DFT results

YScTl2Se4 in P2/m, monoclinic | PBEsol | unit cell volume 211.3 Å³ | number of atoms in the cell 8 | volume per atom 26.41 Å³
CrTiNbO6 in P312, trigonal | r2SCANh | volume of the unit cell (Z = 1) 92.79 Å³
Ga2AlAs2Sb in P3m1, trigonal | WC | unit cell volume (6 atoms) 149.2 Å³ | volume per atom 24.86 Å³
La2PtGa in P2_1/m, monoclinic | r2SCAN | unit-cell volume (Z = 2) 214.6 Å³ | volume per atom 26.82 Å³
TaSi2CGe2 in Imm2, orthorhombic | PBE | cell volume V (Z = 2) 217.0 Å³
Ba2CuO2I in P2_1/m, monoclinic | HSE06 | volume of the conventional unit cell 689.5 Å³ | number of formula units Z 4 | volume per atom 28.73 Å³
Mn4RhPd3 in Pmmm, orthorhombic | r2SCAN | cell volume (8 atoms) 116.2 Å³
cubic SnTe | AM05 | unit cell volume 249.8 Å³ | number of formula units Z 4
Zr3Ni3Sb4 in I-43d, cubic | PET-OMAD-S (machine-learned potential) | cell volume V 733.1 Å³ | number of formula units Z 4 | volume per atom 18.33 Å³
Sc3Ni2Si3 in Cmcm, orthorhombic | PBE | unit cell volume 505.6 Å³ | number of formula units Z 4
S in P3_221, trigonal | MACE-MPA-0+D3(BJ) (machine-learned potential) | unit-cell volume (9 atoms) 231.7 Å³ | volume per atom 25.74 Å³
MoAg40Au15 in P1, triclinic | r2SCAN | unit cell volume 975.0 Å³ | number of atoms in the cell 56